DFT results

| crystal | symmetry | system | theory | remark | result |
|---|---|---|---|---|---|
| SrZn2MoN4 | P4/nmm | - | r2SCAN | - | cell volume per atom 13.8 Å³/atom |
| Ge7Si25 | #1 | free holes | r2SCAN + SOC | The undoped crystal's own electrons and holes change the coefficient by 10 μV/K or more up to 10¹⁹ per cm³ at 900 K, and the second set's often at heavier doping and lower temperature too. Those values hang on the gap, and on giving electrons and holes the same relaxation time. r2SCAN usually makes a gap too narrow. HSE06 gives these bands a gap of 1.04 eV | Seebeck coefficient (1e+18 cm⁻³ doping, 600 K) 578 μV/K; Seebeck coefficient (1e+19 cm⁻³ doping, 600 K) 390 μV/K; Seebeck coefficient (1e+20 cm⁻³ doping, 600 K) 204 μV/K; Seebeck coefficient (1e+21 cm⁻³ doping, 600 K) 60 μV/K |
| La2ON | #166 | - | r2SCAN | - | principal EFG component Vzz at the La site 0.83 ×10²¹ V/m²; EFG asymmetry (La) 0.00; La quadrupolar coupling magnitude 4.11 MHz; position of the highest-frequency peak in the lanthanum NQR spectrum 0.881 MHz; principal EFG component Vzz at the O site -0.25 ×10²¹ V/m²; EFG asymmetry (O) 0.00 |
| Ni4As3SeS4 | #146 | - | r2SCAN | - | formation energy from the elements -0.35 eV per atom |
| CoAsO4 | #12 | -2.4% biaxial strain in the (100) plane | rVV10 | - | lowest zone-center optical phonon frequency (negative if imaginary) 219.4 cm^-1 |
| Y3Ti4O12 | Pnma | - | HSE06 | - | maximum absolute site-projected moment within Ti spheres 0.32 μ_B |
| Ag2Au2Bi | #12 | - | r2SCAN | - | maximum ρλ over the transport axes 21.8 ×10⁻¹⁶ Ω m² |
| Mg8In5Sn | #82 | - | r2SCAN | - | ε1 at 633 nm -30; imaginary part of the dielectric function at 633 nm 22 |
| Pt0.762Au0.238Al2 | #225 | random solid solution | r2SCAN | - | cell volume per atom 17.4 Å³/atom |
| YScCTe | #186 | - | PBEsol | - | volumetric mass density 5.797 g/cm^3; mean nearest-neighbor separation 2.561 Å; cell parameter a 3.662 Å; c-axis length 13.49 Å; avg. NN distance at the Te site (6 neighbors) 3.006 Å |
| Pd6AlTe | #123 | - | r2SCAN | - | average Bader charge of Pd -0.34 e; average Bader charge of Al 1.73 e; average Bader charge of Te 0.33 e |
| AgNaSn2I6 | #146 | - | PBEsol | - | single-crystal elastic constant C13 19.26 GPa; single-crystal elastic constant C33 31.32 GPa; single-crystal elastic constant C44 8.01 GPa; ν_VRH 0.376; longitudinal wave speed cL in a polycrystal 2.361 km/s; shear sound speed (polycrystalline) 1.053 km/s |